Simulation summary

* CoNbZrSi2 (space group I-4m2, #119): PBEsol+DMFT γ 31.845 mJ/(mol K²)